First-principles data

* SrPtSiGe2 [Fmm2]: SevenNet-l3i5 (machine-learned potential) cell volume V (20 atoms) 406.5 Å³
* Ni3Si2 [Cmcm]: r²SCAN volume of the conventional unit cell 889.6 Å³, number of atoms in the cell 80
* VZn2CdGa3 [C2/m]: HSE cell volume V (14 atoms) 236.4 Å³
* In4PAs3 [Pmm2]: GGA-PBEsol unit cell volume 219.8 Å³, number of formula units Z 1, volume per atom 27.47 Å³
* Ni3Ir2Zn4GeSb [P3m1]: r²SCAN unit cell volume 158.1 Å³, number of formula units Z 1, volume per atom 14.37 Å³
* B1 RbF: r²SCAN volume of the unit cell (8 atoms) 179.0 Å³
* TaWAu8 [Cmmm]: PET-OMAD-S (machine-learned potential) volume of the unit cell 334.2 Å³, number of formula units Z 2
* double perovskite Sr2CuTeO6: MACE-MPA-0 (machine-learned potential) unit cell volume 262.5 Å³, number of atoms in the cell 20
* HfTa3VC5 [Cm]: r²SCAN unit cell volume (20 atoms) 221.2 Å³
* Tm2YSiO5N [Cmc21]: r²SCAN conventional cell volume 501.2 Å³, number of atoms in the cell 40
* SiPb [I-4m2]: DFT-LDA cell volume V (Z = 2) 91.45 Å³, volume per atom 22.86 Å³
* Au3In [Pmmn]: GGA-PBEsol unit cell volume (8 atoms) 143.1 Å³
* Mg3Cd2O5 [Immm]: GGA-PBE volume of the unit cell (20 atoms) 225.4 Å³
* BaAgO2 [P4/mmm]: GGA-PBEsol conventional cell volume (Z = 1) 65.11 Å³
* B2 RuAl: GGA-PBEsol cell volume V (Z = 1) 26.34 Å³
* SrAl2HfO6 [P4/mmm]: GGA-PBE unit cell volume (Z = 1) 102.5 Å³